crystal & symmetry & system & functional & Sommerfeld coefficient [mJ/(mol K²)] \\
\hline
corundum V2O3 & R-3c & -2% biaxial strain in the (11-20) plane & PBEsol+DMFT & 32.305 \\
HfTi2N2 & Immm & - & PBEsol+DMFT & 5.695 \\
trigonal Nb₂Re₂S₅Te₃ & P3m1 & -2% (0001) biaxial strain & PBEsol+DMFT & 23.94 \\
tetragonal Ti₂IrPtNi₂Zn₂ & P4̄m2 & - & PBEsol+DMFT & 13.248 \\
Co2Ag2Cu & - & (001) film, about 11 Å thick (on the ordered crystal's own axes) & PBEsol+DMFT & 115.60 \\
orthorhombic Ni₆InPdSn₃Sb & Pmm2 & - & PBEsol+DMFT & 23.29 \\
cubic Pd₃Sn & Fm3̄m & - & PBEsol+DMFT & 3.400 \\
trigonal Re₂MoSe₄Te₂ & P3m1 & - & PBEsol+DMFT & 10.962 \\